First-principles data

- 1T-PtS$_{2}$ (space group P$\bar{3}$m1, trigonal), (10$\bar{1}$0) plane strained biaxially by +1%: GLLB-SC hole conductivity effective mass (directional harmonic mean) 0.591 m_0